Crystal & Symmetry & Method & Result \\
\hline
orthorhombic YPd$_5$Si$_2$ & Immm, No. 71 & r²SCAN & interband imaginary permittivity ε″ at 0.5 eV 63; interband imaginary permittivity ε″ at 0.75 eV 54; interband imaginary permittivity ε″ at 1 eV 44; interband imaginary permittivity ε″ at 1.25 eV 33; interband imaginary permittivity ε″ at 1.5 eV 26; interband imaginary permittivity ε″ at 2 eV 19 \\
orthorhombic Sc$_3$Ni$_2$Zn$_9$ & Immm, No. 71 & r²SCAN & interband imaginary permittivity ε″ at 3 eV 9.5; interband imaginary permittivity ε″ at 5 eV 9.1 \\
SrMgAu2Al2 & P-3m1 & r²SCAN & interband imaginary permittivity ε″ at 0.5 eV 10; interband imaginary permittivity ε″ at 0.75 eV 27; interband imaginary permittivity ε″ at 1 eV 30; interband imaginary permittivity ε″ at 1.25 eV 13; interband imaginary permittivity ε″ at 1.5 eV 14; interband imaginary permittivity ε″ at 2 eV 20 \\
orthorhombic RhSe & Cmcm, No. 63 & r2SCAN+rVV10 & interband imaginary permittivity ε″ at 3 eV 12; interband imaginary permittivity ε″ at 5 eV 5.1 \\
ScPd4Cu & Cmmm & r²SCAN & interband imaginary permittivity ε″ at 3 eV 16; interband imaginary permittivity ε″ at 5 eV 7.0 \\
monoclinic La$_8$Zn$_2$Al & C2/m, No. 12 & r²SCAN & interband imaginary permittivity ε″ at 3 eV 9.2; interband imaginary permittivity ε″ at 5 eV 4.3 \\
tetragonal VW$_5$Mo$_4$ & P4/mmm, No. 123 & r²SCAN & interband imaginary permittivity ε″ at 3 eV 24; interband imaginary permittivity ε″ at 5 eV 24 \\
orthorhombic Cr$_2$RhB$_2$ & Immm, No. 71 & r²SCAN & interband imaginary permittivity ε″ at 3 eV 21; interband imaginary permittivity ε″ at 5 eV 9.5 \\
tetragonal BaSrIr$_2$Si$_2$ & P4mm, No. 99 & r2SCAN+rVV10 & interband imaginary permittivity ε″ at 0.5 eV 24; interband imaginary permittivity ε″ at 0.75 eV 15; interband imaginary permittivity ε″ at 1 eV 16; interband imaginary permittivity ε″ at 1.25 eV 14; interband imaginary permittivity ε″ at 1.5 eV 15; interband imaginary permittivity ε″ at 2 eV 9.8 \\
cubic PdPtAgBi & F-43m, No. 216 & r²SCAN & interband imaginary permittivity ε″ at 0.5 eV 17; interband imaginary permittivity ε″ at 0.75 eV 49; interband imaginary permittivity ε″ at 1 eV 54; interband imaginary permittivity ε″ at 1.25 eV 18; interband imaginary permittivity ε″ at 1.5 eV 8.2; interband imaginary permittivity ε″ at 2 eV 16 \\
tetragonal Zr$_2$PdCu$_2$ & P4/mbm, No. 127 & r²SCAN & interband imaginary permittivity ε″ at 0.5 eV 65; interband imaginary permittivity ε″ at 0.75 eV 38; interband imaginary permittivity ε″ at 1 eV 26; interband imaginary permittivity ε″ at 1.25 eV 16; interband imaginary permittivity ε″ at 1.5 eV 19; interband imaginary permittivity ε″ at 2 eV 15 \\
LaOs4As12 & Im-3 & r²SCAN & interband imaginary permittivity ε″ at 0.5 eV 9.8; interband imaginary permittivity ε″ at 0.75 eV 2.9; interband imaginary permittivity ε″ at 1 eV 4.2; interband imaginary permittivity ε″ at 1.25 eV 3.6; interband imaginary permittivity ε″ at 1.5 eV 3.2; interband imaginary permittivity ε″ at 2 eV 13 \\
hexagonal SrIr$_4$Ga$_6$ & P-6m2, No. 187 & r²SCAN & interband imaginary permittivity ε″ at 0.5 eV 71; interband imaginary permittivity ε″ at 0.75 eV 64; interband imaginary permittivity ε″ at 1 eV 56; interband imaginary permittivity ε″ at 1.25 eV 44; interband imaginary permittivity ε″ at 1.5 eV 28; interband imaginary permittivity ε″ at 2 eV 20 \\
tetragonal Ca$_2$Pt$_4$CuGa$_3$ & P-4m2, No. 115 & r²SCAN & interband imaginary permittivity ε″ at 0.5 eV 95; interband imaginary permittivity ε″ at 0.75 eV 52; interband imaginary permittivity ε″ at 1 eV 37; interband imaginary permittivity ε″ at 1.25 eV 31; interband imaginary permittivity ε″ at 1.5 eV 26; interband imaginary permittivity ε″ at 2 eV 17 \\
W2Mo5 & C2/m & r²SCAN & interband imaginary permittivity ε″ at 3 eV 24; interband imaginary permittivity ε″ at 5 eV 26 \\
tetragonal NbIr$_2$Pt & P4/mmm, No. 123 & r²SCAN & interband imaginary permittivity ε″ at 3 eV 36; interband imaginary permittivity ε″ at 5 eV 11 \\
La3Zn4Sn2 & C2/m & r²SCAN & interband imaginary permittivity ε″ at 0.5 eV 36; interband imaginary permittivity ε″ at 0.75 eV 31; interband imaginary permittivity ε″ at 1 eV 27; interband imaginary permittivity ε″ at 1.25 eV 27; interband imaginary permittivity ε″ at 1.5 eV 22; interband imaginary permittivity ε″ at 2 eV 19 \\
cubic IrInSn & F-43m, No. 216 & r²SCAN & interband imaginary permittivity ε″ at 0.5 eV 17; interband imaginary permittivity ε″ at 0.75 eV 30; interband imaginary permittivity ε″ at 1 eV 19; interband imaginary permittivity ε″ at 1.25 eV 9.7; interband imaginary permittivity ε″ at 1.5 eV 6.0; interband imaginary permittivity ε″ at 2 eV 7.7 \\
tetragonal NbNi$_6$Te$_2$ & I4mm, No. 107 & r²SCAN & interband imaginary permittivity ε″ at 3 eV 16; interband imaginary permittivity ε″ at 5 eV 7.2 \\
tetragonal RbMnTe$_2$ & I-4m2, No. 119 & r2SCAN+rVV10 & interband imaginary permittivity ε″ at 3 eV 2.8; interband imaginary permittivity ε″ at 5 eV 6.2 \\
MgRuIn & Cmcm & r²SCAN & interband imaginary permittivity ε″ at 3 eV 12; interband imaginary permittivity ε″ at 5 eV 9.1 \\
tetragonal Ba$_2$EuReO$_6$ & I4/m, No. 87 & r²SCAN & interband imaginary permittivity ε″ at 3 eV 0.08; interband imaginary permittivity ε″ at 5 eV 3.1 \\
orthorhombic TiCoIn & Cmcm, No. 63 & r²SCAN & interband imaginary permittivity ε″ at 0.5 eV 62; interband imaginary permittivity ε″ at 0.75 eV 46; interband imaginary permittivity ε″ at 1 eV 33; interband imaginary permittivity ε″ at 1.25 eV 27; interband imaginary permittivity ε″ at 1.5 eV 24; interband imaginary permittivity ε″ at 2 eV 32 \\
Ca2LaBiN & P4/mmm & r2SCAN+rVV10 & interband imaginary permittivity ε″ at 3 eV 8.6; interband imaginary permittivity ε″ at 5 eV 6.5 \\